When I on Se's site in ScSiSe3 (R-3) (in the growth that favours it most) is calculated with r²SCAN+rVV10 with HSE06 band edges, the formation energy with the Fermi level at midgap is 0.88 eV. When interstitial H in CdBeTe2 (I-42d) (in the growth that favours it most) is calculated with r²SCAN+rVV10 with HSE06 band edges, the formation energy with the Fermi level at midgap is 1.65 eV. When a Te monovacancy in orthorhombic GaTeCl (Pnnm) (optimal growth conditions for forming the defect) is calculated with r²SCAN+rVV10 with HSE06 band edges (remark: further charges may be stable), the formation energy with the Fermi level at midgap is 1.48 eV. We ran r²SCAN with HSE06 band edges on F at the O position in orthorhombic LaTaO4 (under growth conditions most conducive to the defect, on the 4a site at (0, 0.34, 0.78)) (remark: further charges may be stable; The perfect crystal gains by a distortion that a defect or a carrier set off in another calculation, so it is probably unstable at 0 K, and these numbers are for the undistorted form) and found that its formation energy with the Fermi level at midgap is -1.13 eV. When Li at the Ca position in trigonal Ca2Bi2Se5 (P-3m1) (optimal growth conditions for forming the defect) is calculated with r²SCAN+rVV10 with HSE06 band edges, the formation energy with the Fermi level at midgap is -0.21 eV. When N at the S position in orthorhombic Ba3ThSe5S2 (Imm2) (optimal growth conditions for forming the defect) is calculated with r²SCAN+rVV10 with HSE06 band edges, the formation energy with the Fermi level at midgap is 3.06 eV. We ran r²SCAN with HSE06 band edges on N at the S position in orthorhombic Th2S5 (Pbcn) (Wyckoff position 8d at (0.1, 0.4, 0.15), chemical potential limit that minimizes the defect formation energy) (remark: further charges may be stable) and found that its formation energy with the Fermi level at midgap is 2.63 eV. We ran r²SCAN+rVV10 with HSE06 band edges on interstitial Y in spinel Y2MgSe4 (optimal growth conditions for forming the defect) (remark: further charges may be stable) and found that its formation energy with the Fermi level at midgap is -0.96 eV. We ran r²SCAN+rVV10 with HSE06 band edges on interstitial Te in NaCl-type SrTe (optimal growth conditions for forming the defect) and found that its formation energy with the Fermi level at midgap is 2.12 eV. We ran r²SCAN with HSE06 band edges on In on Sc's site in Sc2In4O9 (P-3c1) (in the growth that favours it most) and found that its formation energy with the Fermi level at midgap is -0.07 eV. When interstitial H in thortveitite-type Sc2Ge2O7 (optimal growth conditions for forming the defect) is calculated with r²SCAN with HSE06 band edges (remark: The perfect crystal gains by a distortion that a defect or a carrier set off in another calculation, so it is probably unstable at 0 K, and these numbers are for the undistorted form), the formation energy with the Fermi level at midgap is 0.37 eV. When N at the Se position in monoclinic Al2Se3 (Cc) (under growth conditions most conducive to the defect, on the 4a site at (0.16, 0.08, 0.38)) is calculated with r²SCAN+rVV10 with HSE06 band edges (remark: further charges may be stable), the formation energy with the Fermi level at midgap is 1.06 eV. We ran r²SCAN with HSE06 band edges on C at the N position in orthorhombic Sr7GeN6 (Pbcn) (defect on 8d at 0.04, 0.4, 0.36, atomic chemical potentials from the phases the material would decompose to) and found that its formation energy with the Fermi level at midgap is 3.83 eV. We ran r²SCAN with HSE06 band edges on N at the O position in monoclinic SrZn2(AsO4)2 (P21/c) (Wyck. 4e, frac. coords 0.28 0.63 0.0, defect's lowest-energy growth limit) and found that its formation energy with the Fermi level at midgap is 3.62 eV. When Al at the Zr position in orthorhombic KCuZrSe3 (Cmcm) (optimal growth conditions for forming the defect) is calculated with r²SCAN with HSE06 band edges, the formation energy with the Fermi level at midgap is 0.64 eV. When Ge at the Sb position in cubic Ba2AgSb (Fm-3m) (optimal growth conditions for forming the defect) is calculated with r²SCAN+rVV10 with HSE06 band edges, the formation energy with the Fermi level at midgap is 0.32 eV. When Te on the Se site in hexagonal ordered W0.5Mo0.5TeSe (P-6m2) (optimal growth conditions for forming the defect) is calculated with r²SCAN+rVV10 with HSE06 band edges, the formation energy with the Fermi level at midgap is -0.04 eV. When Mg on Cu's site in sulvanite Cu3NbTe4 (P-43m) (in the growth that favours it most) is calculated with r²SCAN+rVV10 with HSE06 band edges (remark: further charges may be stable), the formation energy with the Fermi level at midgap is 1.15 eV. When B vacancy in BaB2Se6 (Cmce) (in the growth that favours it most) is calculated with r²SCAN with HSE06 band edges (remark: further charges may be stable), the formation energy with the Fermi level at midgap is 1.04 eV. When In vacancy in In2O(PO4) (P-1) (site 2i at 0.07 0.29 0.01, in the growth that favours it most) is calculated with r²SCAN with HSE06 band edges (remark: further charges may be stable), the formation energy with the Fermi level at midgap is 3.15 eV. We ran r²SCAN+rVV10 with HSE06 band edges on Eu at the Sc position in cubic Sc2GeSe4 (Fd-3m) (optimal growth conditions for forming the defect) and found that its formation energy with the Fermi level at midgap is 0.09 eV. We ran r²SCAN+rVV10 with HSE06 band edges on K on the Na site in orthorhombic K3Na2SnP3 (Cmce) (Wyckoff position 8d at (0.24, 0, 0), chemical potential limit that minimizes the defect formation energy) and found that its formation energy with the Fermi level at midgap is 0.56 eV. When interstitial H in monoclinic Y4Al2O9 (P21/c) (optimal growth conditions for forming the defect) is calculated with r²SCAN with HSE06 band edges (remark: further charges may be stable), the formation energy with the Fermi level at midgap is 0.55 eV. When In at the Ca position in α-CaH2 (optimal growth conditions for forming the defect) is calculated with r²SCAN with HSE06 band edges (remark: further charges may be stable), the formation energy with the Fermi level at midgap is 3.44 eV. When La on Ba's site in Ba2HfSe2S2 (I4/mmm) (in the growth that favours it most) is calculated with r²SCAN+rVV10 with HSE06 band edges, the formation energy with the Fermi level at midgap is -0.79 eV. When interstitial H in La3ONS2 (C2/m) (in the growth that favours it most) is calculated with r²SCAN with HSE06 band edges, the formation energy with the Fermi level at midgap is 0.03 eV. We ran r²SCAN with HSE06 band edges on Ti on the Sn site in orthorhombic TiSn7O16 (Immm) (Wyckoff position 4i (0, 0, 0.25), at the chemical potential limit that most favours the defect) and found that its formation energy with the Fermi level at midgap is 0.20 eV. We ran r²SCAN with HSE06 band edges on an Ag monovacancy in monoclinic Ag2SO3 (P21/c) (Wyck. 4e, frac. coords 0.07 0.02 0.2, defect's lowest-energy growth limit) (remark: further charges may be stable) and found that its formation energy with the Fermi level at midgap is -0.19 eV. When Cl at the S position in tetragonal Nd10S19 (P42/n) (under growth conditions most conducive to the defect, on the 2a site at (0.25, 0.25, 0.25)) is calculated with r²SCAN with HSE06 band edges, the formation energy with the Fermi level at midgap is 0.18 eV. We ran r²SCAN with HSE06 band edges on N at the S position in rhombohedral ZnGa4As4S (R3m) (optimal growth conditions for forming the defect) and found that its formation energy with the Fermi level at midgap is 0.80 eV. When C at the O position in orthorhombic MgSeO4 (Cmcm) (Wyckoff position 8g (0.25, 0.47, 0.25), in equilibrium with the host's decomposition products) is calculated with r²SCAN with HSE06 band edges, the formation energy with the Fermi level at midgap is 5.78 eV. We ran r²SCAN with HSE06 band edges on a N monovacancy in monoclinic La2GaN3 (C2/c) (Wyckoff position 4e at (0, 0.6, 0.25), chemical potentials fixed by the host's decomposition products) (remark: further charges may be stable) and found that its formation energy with the Fermi level at midgap is 0.36 eV.